Within DFT (r2SCAN), N substituting for O (site 2 of 4) in Ti3SnO8 [P2] (1 in 32) is found to have a net spin moment of the cell of 1 μB and a largest spin moment on one atom of 0.667 μB. Re1 W4 [I4/mmm, no. 139] was studied in DFT (PBEsol), where its theoretical band gap equals 0.00 eV. Within DFT (r2SCAN), Ca1 Rh2 Zn2 [P4/mbm, no. 127] is found to have a field gradient Vzz (Ca) of 5.41 ×10²¹ V/m², a field gradient's asymmetry (Ca) of 0.00, a quadrupole coupling size (Ca) of 5.33 MHz, a highest NQR line (Ca) of 1.14 MHz, a field gradient Vzz (Rh) of -6.59 ×10²¹ V/m² and a field gradient's asymmetry (Rh) of 0.55. Within DFT (r2SCAN), Ca2 Ga1 Pt2 Sn3 [Cm, no. 8] is found to have a density of states within about 0.2 eV of the Fermi level of 0.302 states/eV per atom, a shear modulus (Hill average) of 35.54 GPa, a Young's modulus (Hill average) of 91.63 GPa, a Poisson's ratio (Hill average) of 0.289, a longitudinal speed of sound in a polycrystal of 3.755 km/s and a transverse speed of sound in a polycrystal of 2.045 km/s. Within DFT (r2SCAN), Ba2MgPd2 [C2/m] is found to have a states at the Fermi level of 0.49 per eV per atom. Al2 La6 Rh1 [P-62m, no. 189] was studied in DFT (r2SCAN), where its states at the Fermi level equals 1.19 per eV per atom. Mn1 Rb3 S8 Sc3 [R-3m, no. 166] was studied in r²SCAN+rVV10, where its theoretical least direct gap equals 0.77 eV. Within DFT (r2SCAN), Ce7 Ir3 [P6_3mc, no. 186] is found to have a magnetisation of 0.087 T.